DFT results

Formula & Symmetry & Method & Wavelength (dip in reflectance) [nm] & Reflectance (dip in reflectance) [%] \\
\hline
Ti6GeSi2 & P-62m & r²SCAN & 510 & 41 \\
Al$_{5}$Ir$_{4}$Nb & P4/mmm & r²SCAN & 440 & 42 \\
CoFe$_{4}$Ta & F$\bar{4}$3m & r²SCAN & 410 & 50 \\